Calculated properties

| Formula | Space group | System | Functional | Remark | Result |
|---|---|---|---|---|---|
| orthorhombic Br2FLa2N | Ibam | Mg atom occupying a La lattice site | r2SCAN with HSE06 band edges | - | ZPL (e⁻ capture at q = 0) 2.79 eV; lattice reorganization energy λ (e⁻ capture, initial q = 0) 0.86 eV; average vibrational quantum for electron capture by a centre of charge 0 48 meV; lower bound to the Huang-Rhys S factor for electron capture at a centre in charge state 0 17.9; classical nonradiative multiphonon (NMP) barrier for electron capture in charge state 0 1.09 eV; emission peak energy for radiative electron capture in charge state 0 1.93 eV |
| Cs(NH3)NH2 | Pnma | Cs vacancy | r2SCAN with HSE06 band edges | further charges may be stable | ZPL (e⁻ capture at q = 0) 2.28 eV; lattice reorganization energy λ (e⁻ capture, initial q = 0) 1.11 eV; average vibrational quantum for electron capture by a centre of charge 0 79 meV; classical nonradiative multiphonon (NMP) barrier for electron capture in charge state 0 0.30 eV; emission peak energy for radiative electron capture in charge state 0 1.17 eV; PL FWHM (300 K, electron capture, initial charge 0) 0.73 eV |
| alpha-AgI3O8 | - | F atom occupying an O lattice site, 4c position, (x, y, z) = (0.08, 0.25, 0.41) | r2SCAN with HSE06 band edges | - | ZPL (e⁻ capture at q = 0) 2.06 eV; lattice reorganization energy λ (e⁻ capture, initial q = 0) 0.83 eV; average vibrational quantum for electron capture by a centre of charge 0 43 meV; classical nonradiative multiphonon (NMP) barrier for electron capture in charge state 0 0.46 eV; emission peak energy for radiative electron capture in charge state 0 1.23 eV; PL FWHM (300 K, electron capture, initial charge 0) 0.54 eV |
| hexagonal La2O3 | P-3m1 | O vacancy, site 2d at 1/3 2/3 0.65 | r2SCAN with HSE06 band edges | further charges may be stable | ZPL (h⁺ capture at q = +1) 3.73 eV; E_rel (h⁺ capture at q = +1) 1.01 eV; average phonon energy for hole capture in charge state +1 39 meV; lower bound to the Huang-Rhys S factor for hole capture at a centre in charge state +1 26.0; classical barrier for nonradiative hole capture in charge state +1 1.81 eV; peak emission energy Eem for hole capture at charge +1 (if radiative) 2.71 eV |
| orthorhombic CN4Si2 | Aea2 | Si vacancy | r2SCAN with HSE06 band edges | - | ZPL (h⁺ capture at q = -1) 2.92 eV; E_rel (h⁺ capture at q = -1) 1.05 eV; average phonon energy for hole capture in charge state -1 94 meV; classical barrier for nonradiative hole capture in charge state -1 0.84 eV; peak emission energy Eem for hole capture at charge -1 (if radiative) 1.87 eV; luminescence band width at 300 K for capture of a hole by the defect with charge -1 0.76 eV |
| hexagonal strontium niobium oxide Sr4Nb2O9 | P63/m | Ti atom occupying a Nb lattice site | r2SCAN with HSE06 band edges | further charges may be stable | ZPL (e⁻ capture at q = 0) 4.06 eV; lattice reorganization energy λ (e⁻ capture, initial q = 0) 1.44 eV; average vibrational quantum for electron capture by a centre of charge 0 52 meV; lower bound to the Huang-Rhys S factor for electron capture at a centre in charge state 0 27.8; classical nonradiative multiphonon (NMP) barrier for electron capture in charge state 0 1.19 eV; emission peak energy for radiative electron capture in charge state 0 2.62 eV |
| rhombohedral lithium tantalum niobium oxide Li2TaNbO6 | R3 | W atom occupying a Nb lattice site | HSE06 | further charges may be stable | ZPL (h⁺ capture at q = 0) 4.08 eV; E_rel (h⁺ capture at q = 0) 0.98 eV; average phonon energy for hole capture in charge state 0 88 meV; lower bound to the Huang-Rhys S factor for hole capture at a centre in charge state 0 11.2; classical barrier for nonradiative hole capture in charge state 0 2.46 eV; peak emission energy Eem for hole capture at charge 0 (if radiative) 3.10 eV |
| monoclinic rubidium gallium chromium oxide RbGaCr2O8 | C2/m | Cr vacancy | r2SCAN with HSE06 band edges | - | ZPL (e⁻ capture at q = +2) 2.72 eV; lattice reorganization energy λ (e⁻ capture, initial q = +2) 1.02 eV; emission peak energy for radiative electron capture in charge state +2 1.69 eV |
| orthorhombic strontium zinc oxide SrZnO2 | Pnma | O vacancy, 4c position, (x, y, z) = (0.05, 0.25, 0.74) | r2SCAN with HSE06 band edges | further charges may be stable | ZPL (h⁺ capture at q = +1) 2.22 eV; E_rel (h⁺ capture at q = +1) 1.14 eV; average phonon energy for hole capture in charge state +1 39 meV; lower bound to the Huang-Rhys S factor for hole capture at a centre in charge state +1 29.1; classical barrier for nonradiative hole capture in charge state +1 0.26 eV; peak emission energy Eem for hole capture at charge +1 (if radiative) 1.08 eV |
| monoclinic BaMgO7Si2Sr | P21 | N atom occupying an O lattice site, 2a (0.35, 0.33, 0.74) | r2SCAN with HSE06 band edges | - | ZPL (e⁻ capture at q = 0) 3.73 eV; lattice reorganization energy λ (e⁻ capture, initial q = 0) 1.19 eV; average vibrational quantum for electron capture by a centre of charge 0 81 meV; lower bound to the Huang-Rhys S factor for electron capture at a centre in charge state 0 14.8; classical nonradiative multiphonon (NMP) barrier for electron capture in charge state 0 1.35 eV; emission peak energy for radiative electron capture in charge state 0 2.54 eV |
| Sr4Ta2O9 | P63/m | Ti on Ta's site | r2SCAN with HSE06 band edges | - | ZPL (e⁻ capture at q = 0) 4.70 eV; lattice reorganization energy λ (e⁻ capture, initial q = 0) 1.61 eV; average vibrational quantum for electron capture by a centre of charge 0 49 meV; classical nonradiative multiphonon (NMP) barrier for electron capture in charge state 0 1.48 eV; emission peak energy for radiative electron capture in charge state 0 3.09 eV; PL FWHM (300 K, electron capture, initial charge 0) 0.77 eV |
| monoclinic Li2HPO3·H2O | P21/c | O vacancy, 4e site (0.11, 0.51, 0.9) | r2SCAN+rVV10 with HSE06 band edges | further charges may be stable | ZPL (e⁻ capture at q = +2) 5.18 eV; lattice reorganization energy λ (e⁻ capture, initial q = +2) 3.70 eV; emission peak energy for radiative electron capture in charge state +2 1.48 eV; PL FWHM (300 K, electron capture, initial charge +2) 1.09 eV |